- TaNb2CrN2(100) (P4/nmm), 4.6-Å-thick slab: PBEsol+DMFT γel 10.266 mJ/(mol K²)
- Co4Rh5Zn (P4/mmm): PBEsol+DMFT γel 146.8 mJ/(mol K²)
- NbIr3 (Pm-3m), +2% uniaxial strain along [111]: PBEsol+DMFT γel 3.548 mJ/(mol K²)
- TiCuCoAl (F-43m): PBEsol+DMFT γel 11.156 mJ/(mol K²)
- HfZrIrCo (F-43m): PBEsol+DMFT (remark: not the ground state) γel 21.180 mJ/(mol K²)
- CoGe2 (Pnnm): PBEsol+DMFT γel 4.878 mJ/(mol K²)
- ScNbSi(100) (P4/nmm), 3.8-Å-thick slab: PBEsol+DMFT γel 6.990 mJ/(mol K²)
- FeAl (Imma): PBEsol+DMFT γel 24.10 mJ/(mol K²)
- PtNi2Cu3(010) (Cm), 3.9-Å-thick slab: PBEsol+DMFT γel 60.12 mJ/(mol K²)
- CoCu3 (P4/nmm): PBEsol+DMFT γel 26.016 mJ/(mol K²)
- Pt3Pd2In (Fddd), at 10 GPa: PBEsol+DMFT γel 8.232 mJ/(mol K²)
- CoNiW2As4 (P-3m1), at the lattice parameters of CoNiW2P4: PBEsol+DMFT γel 6.616 mJ/(mol K²)